Computed values

Calculations on NaCaMnH6 in F-43m with r2SCAN+rVV10 yield a unit cell volume of 357.1 Å³ and a number of atoms in the cell of 36.

With r²SCAN, we obtain for Y2CuGe3 in Pmm2, No. 25 a unit cell volume of 119.9 Å³ and a number of atoms in the cell of 6.

Calculations on Zr4Al in I4/m, No. 87 with PET-OMAD-S (machine-learned potential) yield a unit cell volume of 208.9 Å³, a number of formula units Z of 2 and a volume per atom of 20.89 Å³.

With TM, we obtain for AgYPo2 in R-3m, No. 166 a unit cell volume (hexagonal axes, 12 atoms) of 363.4 Å³ and a volume per atom of 30.28 Å³.

With r2SCAN+rVV10, we obtain for RhVSe4 in Pmn2_1, No. 31 a unit cell volume of 488.4 Å³ and a number of formula units Z of 4.

With PET-OMAD-S (machine-learned potential), we obtain for SnO2 in I4/m, No. 87 a unit cell volume (24 atoms) of 364.5 Å³.

Calculations on Zr23Sn8RuO64 in P-42m, No. 111 with r²SCAN yield a unit cell volume (Z = 1) of 1073 Å³.

Calculations on PdScAlTe5 in P2/m, No. 10 with r2SCAN+rVV10 yield a unit cell volume (16 atoms) of 482.2 Å³ and a volume per atom of 30.14 Å³.

With PET-MAD-S 1.6 (machine-learned potential), we obtain for zinc-blende InSb in F-43m a unit cell volume of 279.8 Å³ and a number of formula units Z of 4.

With GGA-PBEsol, we obtain for NbFeCoSi in F-43m a unit cell volume of 195.2 Å³, a number of formula units Z of 4 and a volume per atom of 12.20 Å³.

Calculations on InAl5As4Bi2 in P3m1, No. 156 with PET-OMAD-S (machine-learned potential) yield a unit cell volume (12 atoms) of 315.8 Å³.

With LDA, we obtain for Cs2K2ZnBiSb in R3m a unit cell volume (hexagonal axes) of 909.7 Å³ and a number of atoms in the cell of 21.